According to PBEsol, harmonic, SnAg2BaS4 (I222) (element: Ba) has a harmonic ZPVE at the GGA-PBEsol level of 28.9 meV atom⁻¹, a S_vib (298 K, PBEsol) of 316.8 J/(mol K), an average Ba vibrational frequency (PBEsol) of 75 cm-1 and a barium mean force constant ⟨F⟩ calculated with PBEsol of 53 N/m.